crystal, space group, theory, shear elastic modulus [GPa], E [GPa], Poisson ratio, ρ_calc [g/cm³], B [GPa], A^U
BaTiNiAs2, No. 119, r2SCAN, 34.2, 87.9, 0.29, 6.01, 68.5, 0.10
La10Sn4O3, No. 139, r2SCAN, 32.0, 83.2, 0.30, 6.80, 68.4, 0.20
La2YZrP4, P2/m, r2SCAN, 60.0, 148, 0.24, 5.07, 93.8, 0.67
CrPt6Cu5, No. 71, r2SCAN, 74.0, 199, 0.34, 15.7, 211, 0.81